First-principles data

C₁₉H₁₆F₄O (P-1) was studied in r2SCAN+rVV10, where its energy spacing of the two uppermost valence bands equals 0.07 eV.
Sn₄OSe₃ (Pmn2₁) was studied in r2SCAN+rVV10, where its energy spacing of the two uppermost valence bands equals 0.00 eV.